Computed values

Calculations on Zr6FeAl2 (P-62m) with DFT (r2SCAN) yield an elastic constant (C11) of 179 GPa, an elastic constant (C12) of 73.2 GPa, an elastic constant (C13) of 63.6 GPa, an elastic constant (C33) of 160 GPa and an elastic constant (C44) of 50.3 GPa.